Simulation summary

According to optPBE-vdW, rhombohedral potassium sodium lanthanum iodide KNa₂LaI₆ (R3) has a unit cell volume (hexagonal axes, 30 atoms) of 1314 Å³.

According to r²SCAN, rhombohedral tantalum vanadium silicide Ta₃V₃Si₂ (R32) has a unit cell volume (hexagonal axes, Z = 3) of 354.0 Å³ and a volume per atom of 14.75 Å³.

According to r²SCAN, orthorhombic TaTiCo₃Al₃ intermetallic (Pmm2) (remark: doubtful: the cells may be in different spin or electronic states, so their differences needn't come from the stated change) has a unit cell volume (8 atoms) of 107.9 Å³.

According to vdW-DF-cx, trigonal BSe (P3̄m1) has a unit cell volume (Z = 2) of 65.32 Å³.

At the TM level, MoSi2-type Au₂Al shows a unit cell volume of 96.59 Å³ and a number of atoms in the cell of 6.

According to r2SCAN+D3(BJ)-ATM, monoclinic In₃Ga₃Sb₂As₄ (Cm) has a unit cell volume of 651.8 Å³, a number of formula units Z of 2 and a volume per atom of 27.16 Å³.

According to r²SCAN, monoclinic KBaBAs₂O₈ (Cc) has a unit cell volume (Z = 4) of 808.6 Å³.

At the r2SCAN+rVV10 level, RbSnBr3 (Cmc21) shows a unit cell volume (20 atoms) of 687.4 Å³ and a volume per atom of 34.37 Å³.

At the MACE-MPA-0 (machine-learned potential) level, cubic NaAsF₆ (Fm3̄m) shows a unit cell volume (Z = 4) of 557.0 Å³.

According to MEAM (force field), orthorhombic MnFeCo intermetallic (Fmm2) has a unit cell volume (12 atoms) of 139.9 Å³.

According to r²SCAN, Ir5Ag (P4/mmm) has a unit cell volume of 88.71 Å³, a number of atoms in the cell of 6 and a volume per atom of 14.79 Å³.

According to GGA-PBEsol, cubic Sc₃Sn intermetallic (Pm3̄m) has a unit cell volume (Z = 1) of 87.60 Å³.

At the r²SCAN level, Zn2MnVN4 (I-42m) shows a unit cell volume of 182.4 Å³ and a number of formula units Z of 2.

According to GFN1-xTB (tight binding), monoclinic ordered Ga₀.₇₅Al₀.₂₅N (Pm) has a unit cell volume (8 atoms) of 102.4 Å³.

According to SevenNet-0 (machine-learned potential), MnCuIn2 (P4/mmm) has a unit cell volume of 70.19 Å³ and a number of formula units Z of 1.

At the r²SCAN level, CuBe2GaTe4 (I-42m) shows a unit cell volume of 398.9 Å³, a number of formula units Z of 2 and a volume per atom of 24.93 Å³.